Calculated properties

Formula  Space group  experiment  Method  Result
CuFe3Hf4  P4/mmm, no. 123  -  r2SCAN  Curie temp. 412 K; magnetic ordering temperature in the mean-field approximation 549 K; θCW 465 K; total magnon bandwidth W_mag 378 meV
VO2(M1)  P21/c  Curie-Weiss temperature -720 K  r²SCAN+U  Curie temp. 82 K; magnetic ordering temperature in the mean-field approximation 109 K; θCW 109 K; total magnon bandwidth W_mag 106 meV; spin wave stiffness parameter Dsw 102 meV Å²; exchange stiffness parameter 1.4 pJ/m
LaMgIrO6  P312  -  r2SCAN  Curie temp. 134 K; magnetic ordering temperature in the mean-field approximation 199 K; θCW 199 K; total magnon bandwidth W_mag 99 meV
TaSrBa2O6  C2/m, no. 12  -  r2SCAN  Curie temp. 100 K; magnetic ordering temperature in the mean-field approximation 155 K; θCW 153 K; total magnon bandwidth W_mag 783 meV
KRb6O4  P63mc, no. 186  -  r2SCAN  Curie temp. 55 K; magnetic ordering temperature in the mean-field approximation 84 K; θCW 83 K; total magnon bandwidth W_mag 353 meV
CrFeAl12  Amm2  -  r2SCAN  Curie temp. 160 K; magnetic ordering temperature in the mean-field approximation 196 K
Rh5MnSe8  F-43m, no. 216  -  r2SCAN  Curie temp. 463 K; magnetic ordering temperature in the mean-field approximation 543 K; θCW -255 K; total magnon bandwidth W_mag 128 meV
TaMnLi4O6  C2, no. 5  -  r²SCAN+U  Curie temp. 6.2 K; magnetic ordering temperature in the mean-field approximation 8.2 K; θCW 8.2 K; total magnon bandwidth W_mag 1.7 meV; spin wave stiffness parameter Dsw 4.7 meV Å²; exchange stiffness parameter 0.07 pJ/m